Calculated properties

rhombohedral AlZr [R-3m], temperature: 1200 by PET-OMAD, anharmonic (SCPH), on a structure that the potential relaxed and DFT didn't → vibrational entropy at 1200 K from SCPH with a machine-learning potential 123.0 J/(mol K), temperature above which the structure is dynamically stable by SCPH with a machine-learning interatomic potential 0.0 K, σ^A (1200 K, SCPH, MLIP, no zero-point motion) 0.27